Computed values

Q: What does r²SCAN+rVV10 shifted to the HSE06 gap give for C₁₀H₁₁NO₈Zn (No. 4)?
A: The direct-transition absorption onset at α = 1 × 10⁴ cm⁻¹ is 3.69 eV, the calculated absorption onset relative to the band gap is 0.00 eV, the direct-transition absorption onset at α = 10 × 10⁴ cm⁻¹ is 3.70 eV, the absorption coefficient at 589 nm from direct transitions is 0.00 per μm and the ideal solar cell efficiency η (thickness L = 0.5 μm, direct absorption) is 0.6 %.

Task: estimate the r²SCAN and r²SCAN+rVV10 result for Ag₆TaVSe₈ (silver tantalum vanadium selenide) (No. 115).
Answer: static dielectric constant 6.2

Q: What does a dielectric-dependent hybrid + spin-orbit coupling give for the β-Al₁.₂₅In₀.₅Ga₀.₂₅O₃/β-Al₀.₅In₀.₂₅Ga₁.₂₅O₃ interface grown on β-Ga₂O₃(2̄01) (remark: this method failed a lab check: barrier for holes)?
A: The VBM of the first layer relative to the second layer is -0.037 eV.

Task: estimate the r²SCAN with HSE06 band edges result for the Nb vacancy in SrNb₂O₆ (strontium niobium oxide) (No. 14) (at (0.48, 0.03, 0.36) on a 4e lattice site).
Answer: E(0/5-) - E_VBM 2.33 eV and E_CBM - E(0/5-) 2.20 eV

Q: What does r²SCAN with HSE06 band edges give for Si incorporated on the Sb sublattice in double perovskite Sr₂ScSbO₆ (No. 14) (remark: further charges may be stable)?
A: The ZPL position for electron capture by a center of charge 0 is 4.29 eV, the relaxation energy for electron capture in charge state 0 is 1.32 eV, the mean phonon energy ħω for electron capture at q = 0 is 64 meV, the lower bound on the HR factor for electron capture at charge 0 is 20.8, the classical energy barrier to non-radiative electron capture by the defect in charge state 0 is 1.67 eV and the luminescence peak if a centre of charge 0 captures an electron radiatively is 2.97 eV.

Q: What does HSE06+D3(BJ) give for ZrMoS₄ (zirconium molybdenum sulfide) (No. 6) (biaxially strained by -1.5% in the (001) plane)?
A: The lowest zone-center optical phonon frequency (negative if imaginary) is 88.21 1/cm.

Q: What does DFT-r2SCAN give for Hg2Tl7 (P-3m1)?
A: The mean net atomic charge of Hg from Bader analysis is -0.30 e and the mean net atomic charge of Tl from Bader analysis is 0.09 e.

Task: estimate the DFT-r2SCAN result for Na₂Mo₂O₇ (sodium molybdenum oxide) (No. 64).
Answer: energy above hull (E_hull) 0.0 meV per atom, atomisation energy per atom 5.23 eV atom⁻¹ and volumetric mass density 3.71 g/cm3
Experiment gives it a density of 3.53 g/cm³ (orthorhombic).